DFT results

* LuRu3B [Pm-3m], on the lattice of HfRu3B: HISS+SOC lowest ω$_{opt}$(Γ) (< 0 if imaginary) 141.2 cm⁻¹